crystal  space group  functional  remark  r12 [pm/V]  r52 [pm/V]  r61 [pm/V]  r41 [pm/V]  r43 [pm/V]  r63 [pm/V]
metanatrolite (Na2Al2Si3O10)  C2  DFT (r2SCAN)  signs depend on the cell's orientation  -0.50  0.26  -0.21  0.12  0.08  0.06